First-principles data

Within Slack's formula on r2SCAN's elastic constants, KMgAlAs2 (P2/m, No. 10) is found to have a lattice thermal conductivity at 300 K by Slack's formula of 6.1 W/(m K).

Within Slack's formula on r2SCAN's elastic constants, Be3SeS2 (Cmc2_1, No. 36) is found to have a lattice thermal conductivity at 300 K by Slack's formula of 18.1 W/(m K).